With DFT-PBEsol, we obtain for Ir4Ni5 (space group I4/mmm) an electronic density of states near the Fermi level (within about 0.2 eV) of 1.573 states/eV per atom, a spin polarization P close to the Fermi level of -11.02 % and a largest local spin magnetic moment μ_spin of 0.326 μB. Calculations on FeRh6Ir (space group Fm-3m) with DFT (r2SCAN) yield an electric field gradient V_zz at Fe of -0.33 ×10²¹ V/m², an iron electric field gradient (EFG) asymmetry parameter of 0.00, an electric field gradient V_zz at Rh of 1.88 ×10²¹ V/m² and a rhodium electric field gradient (EFG) asymmetry parameter of 0.48. Calculations on hole carriers in YbCuSb (space group P63/mmc) with r²SCAN + SOC (remark: The undoped crystal's own electrons and holes change the coefficient by 10 μV/K or more up to 10²¹ per cm³ at 300 K, up to 10²¹ at 600 K and up to 10²¹ at 900 K, and the second set's often at heavier doping and lower temperature too. Those values, of which some even have their sign reversed, hang on the overlap, and on giving electrons and holes the same relaxation time. r2SCAN can close a real gap) yield a thermoelectric power at 600 K and a carrier density of 1e+18 cm⁻³ of -71 μV/K, a thermoelectric power at 600 K and a carrier density of 1e+19 cm⁻³ of -71 μV/K, a thermoelectric power at 600 K and a carrier density of 1e+20 cm⁻³ of -71 μV/K and a thermoelectric power at 600 K and a carrier density of 1e+21 cm⁻³ of -76 μV/K. Calculations on CsRbHCl (space group R3m) with PET-OMat-S (machine-learned potential) yield a min. optical phonon freq. at Γ (imag. as negative) of 45.05 1/cm. Calculations on Tl2MnGeCl6 (space group R-3) with DFT (r2SCAN) (remark: not the ground state) yield a net magnetization of 0.5 μB per atom. With r²SCAN+rVV10, we obtain for AgAuBi6 (space group R-3) an unscreened free-carrier plasma energy ħω_p of 5.37 eV, a lowest plasmon energy of 12.99 eV, a plasmonic quality factor −ε_1/ε_2 at 633 nm of 0.75, a solar absorptance of an opaque sample of 22 %, a T_lum (film thickness 10 nm) of 16 % and an energy width ΔE of the hyperbolic window of 0.00 eV. Calculations on crystalline HfZrN2 on amorphous ZrO2 with 2 O/nm² between them with DFT (r2SCAN) (remark: a learned potential made the glass; this method failed its lab check) yield an effective gate work function φ_m,eff of 3.541 eV. Calculations on La6PdAg5 (space group Cmmm) with DFT (r2SCAN) yield an electric field gradient V_zz at Pd of 1.70 ×10²¹ V/m², a palladium electric field gradient (EFG) asymmetry parameter of 0.44, a modulus of the palladium nuclear quadrupole coupling e²Qq/h of 27.2 MHz and a highest nuclear quadrupole resonance frequency of palladium of 7.87 MHz.